Computed values

Q: What does hybrid DFT (HSE06) give for S on O's site next to S on O's site in β-Ga2O3 (C2/m) (remark: S_O–S_O(+4) may not be converged; the host may rearrange around S_O–S_O(+4); S_O(+4) may not be converged; the host may rearrange around S_O(+4))?
A: The pair binding energy (Fermi level at the host's own trapped hole's level, > 0 is attractive) is -4.40 eV.

Q: What does DFT (r2SCAN) give for CsClF4 (I4/mcm)?
A: The volume per atom is 21.5 A^3/atom.

Q: What does DFT (r2SCAN) give for Cr₂S₃ (P2₁/m) (at a temperature of 300 K)?
A: The median group velocity of heat-carrying phonons along the direction of lowest thermal conductivity is 2.1 km s⁻¹ and the median relaxation time τ of the heat carriers in the most thermally resistive direction is 29 ps.

Q: What does DFT (r2SCAN) give for Hf₆Zn₅Al (Immm)?
A: The DOS at EF is 0.40 per eV per atom.

Task: estimate the r²SCAN+rVV10 with HSE06 band edges result for Fm-3m NaCl(100) on R-3m NaLuS2(10-14).
Answer: valence-band offset (NaCl minus NaLuS₂) -2.74 eV and conduction-band offset (NaCl minus NaLuS₂) 0.703 eV

Task: estimate the DFT (r2SCAN) result for CuAu₂Zn₃ (Cmmm).
Answer: plasma energy 8.65 eV, RMS Fermi velocity 13.2 ×10⁵ m/s, product of electrical resistivity ρ and carrier mean free path λ 8.91 ×10⁻¹⁶ Ω m², smallest principal plasma frequency 8.55 eV, maximum Drude plasma frequency 8.78 eV and product of resistivity and electron mean free path along the most favourable axis 8.57 ×10⁻¹⁶ Ω m²

Q: What does DFT (r2SCAN) give for Sr2Mg12Al7 (P-3)?
A: The volume-normalized absorption cross section of a small nanosphere in water (400–700 nm) is 8.6 μm²/μm³ and the volume-normalized absorption cross section of a small nanosphere in water (700–1350 nm) is 2.7 μm²/μm³.

Task: estimate the DFT (r2SCAN) result for Cu₆OF₁₁ (P1).
Answer: electron effective mass m* 3.50 m_0

Task: estimate the r²SCAN with hybrid band edges result for amorphous Ga₀.₆Al₀.₄O₁.₅ on a 4H-SiC substrate (remark: a learned potential made the glass; this method failed a lab check: barrier for electrons).
Answer: electron injection barrier -0.475 eV

Task: estimate the DFT (r2SCAN) result for Ca3RhSn3 (C2/m).
Answer: ρ × λ (worst axis) 88.2 ×10⁻¹⁶ Ω m²

Q: What does DFT (r2SCAN) give for Rb₂Ag(BF₄)F₂ (P1)?
A: The calculated smallest direct gap is 3.91 eV.

Task: estimate the DFT (r2SCAN) result for the (100) surface of α'-Sr2SiO4 (Pnma) (ending in half a plane of Sr2O2 over Sr, O, 2 O, Si, Si, 2 O, O, Sr and Sr2O2).
Answer: γ_surf 1.11 J m⁻²

Q: What does DFT (r2SCAN) give for La₂FeGa₂Ge₄ (I4/mmm)?
A: The maximum sphere-projected spin moment is 2.83 μ_B.

Q: What does DFT (r2SCAN) give for Y₃Ag₂Sn₄ (C2/m)?
A: The Sn 5p orbital occupancy per atom is 3.0 and the centre of gravity of the occupied Sn 5p states with respect to the Fermi energy is -2.84 eV.

Q: What does DFT (r2SCAN) give for Sr₅In₅Si (P-6m2)?
A: The In 5s orbital occupancy per atom is 1.2, the centre of gravity of the occupied In 5s states with respect to the Fermi energy is -5.42 eV, the In 5p orbital occupancy per atom is 2.6, the centre of gravity of the occupied In 5p states with respect to the Fermi energy is -2.32 eV, the Si 3p orbital occupancy per atom is 4.0 and the centre of gravity of the occupied Si 3p states with respect to the Fermi energy is -1.07 eV.

Q: What does DFT (r2SCAN) give for LaSc₂Ag₂Sn₂ (R-3m)?
A: The imaginary part of the interband dielectric function at 0.5 eV is 17, the imaginary part of the interband dielectric function at 0.75 eV is 13, the imaginary part of the interband dielectric function at 1 eV is 14, the imaginary part of the interband dielectric function at 1.25 eV is 15, the imaginary part of the interband dielectric function at 1.5 eV is 17 and the imaginary part of the interband dielectric function at 2 eV is 21.